DFT results

With DFT (r2SCAN), we obtain for Cr4O2SSe in Pm a distance to the convex hull of 161 meV atom⁻¹, a cohesion energy of 4.40 eV/atom and a ρ of 4.94 g/cm³.

Calculations on Gd2LiMoO6 in C2/m with r2SCAN+U yield a distance to the convex hull of 70 meV atom⁻¹ and a ρ of 7.15 g/cm³.

With r2SCAN+U+rVV10, we obtain for RbPbVBr6 in C2 a distance to the convex hull of 65 meV atom⁻¹, a ρ of 4.21 g/cm³ and a DFT+SOC formation energy of -1.189 eV/atom.

Calculations on NpS6Tl3Y2 in C2/m with r2SCAN+rVV10 yield a distance to the convex hull of 4 meV atom⁻¹, a cohesion energy of 4.91 eV/atom, a ρ of 6.44 g/cm³ and a DFT+SOC formation energy of -1.598 eV/atom.

With r2SCAN+rVV10, we obtain for C28H32N2O4S4 in P-1 a distance to the convex hull of 188 meV atom⁻¹, a cohesion energy of 4.76 eV/atom and a ρ of 1.51 g/cm³.

Calculations on IrKO6Rb2 in Fm-3m with DFT (r2SCAN) yield a distance to the convex hull of 72 meV atom⁻¹, a cohesion energy of 3.76 eV/atom, a ρ of 4.79 g/cm³ and a DFT+SOC formation energy of -1.110 eV/atom.

Calculations on RbTlGeI4 in I4mm with r2SCAN+rVV10 yield a distance to the convex hull of 62 meV atom⁻¹, a cohesion energy of 2.65 eV/atom, a ρ of 4.90 g/cm³ and a DFT+SOC formation energy of -0.746 eV/atom.

When AgNbO3 (phase not stated) is measured, the density is 6.8 g/cm³ (theoretical (X-ray) density). Calculations on AgNbO3 in Cmcm with DFT (r2SCAN) yield a distance to the convex hull of 25 meV atom⁻¹, a cohesion energy of 5.63 eV/atom and a ρ of 6.82 g/cm³.

With r2SCAN+U, we obtain for FMn2O3 in Amm2 a distance to the convex hull of 34 meV atom⁻¹ and a ρ of 4.71 g/cm³.

Calculations on AgCd2Cl8Tl in P2/m with r2SCAN+rVV10 yield a distance to the convex hull of 26 meV atom⁻¹, a cohesion energy of 2.67 eV/atom, a ρ of 4.57 g/cm³ and a DFT+SOC formation energy of -1.105 eV/atom.

With r2SCAN+U, we obtain for ZnCoP2O7 in C2 a distance to the convex hull of 12 meV atom⁻¹ and a ρ of 4.17 g/cm³.

With DFT (r2SCAN), we obtain for K2Zn(SeO4)2·6H2O in P2_1/c a distance to the convex hull of 0.0 meV atom⁻¹, a cohesion energy of 3.63 eV/atom and a ρ of 2.61 g/cm³.